Crystal	Symmetry	Theory	DMFT energy of the lowest plasmon for the most conductive or the average polarisation [eV]
Sc5Ti3N8	R-3m	r2SCAN+DMFT at 600 K with no U on the anions, paramagnetic	1.84